Computed values

ZnPt3O7 (R-3) by DFT (r2SCAN) → cell volume (hexagonal axes) 791.3 Å³, number of atoms in the cell 66, volume per atom 11.99 Å³
NaZnSH (R-3m) by PET-MAD-S 1.6 (machine-learned potential) → cell volume (hexagonal axes, 24 atoms) 396.4 Å³
Cu2P2SeS (Cc) by DFT (r2SCAN) → cell volume (24 atoms) 436.1 Å³
zinc blende boron monophosphide by PBE+D4 → cell volume (Z = 4) 91.24 Å³
IrGe (P63/mmc) by PET-OMAD-S (machine-learned potential) → cell volume (4 atoms) 63.82 Å³
MgCd3Cu8 (P-4m2) by DFT (PBEsol) → cell volume 168.9 Å³, number of formula units Z 1, volume per atom 14.07 Å³
NpIn3 (Pm-3m) by DFT (r2SCAN) → cell volume (Z = 1) 99.76 Å³
LaGe2TaO8 (I-4m2) by MACE-MPA-0 (machine-learned potential) → cell volume (Z = 2) 311.7 Å³
NaMoSO (R3m) by DFT (r2SCAN) → cell volume (hexagonal axes, Z = 3) 163.6 Å³, volume per atom 13.63 Å³
NiPtAgCuAl4 (Pmm2) by EAM (force field) → cell volume (Z = 1) 119.3 Å³
Al2ZrO5 (Cmcm) by DFT (r2SCAN) → cell volume 356.7 Å³, number of formula units Z 4
HfZrSn2Se8 (C2) by PET-MAD-S 1.6+D3(BJ) (machine-learned potential) → cell volume 749.4 Å³, number of formula units Z 2
Sr3CaRh8 (R3m) by DFT (r2SCAN) → cell volume (hexagonal axes) 670.3 Å³, number of atoms in the cell 36
Sc3TiNi4 (P4/mmm) by DFT (r2SCAN) → cell volume (8 atoms) 120.4 Å³
Nb5Se3S (Cm) by DFT (PBEsol) → cell volume 322.4 Å³, number of formula units Z 2
TiSn2S3Se3 (Cm) by optB88-vdW → cell volume 440.1 Å³, number of formula units Z 2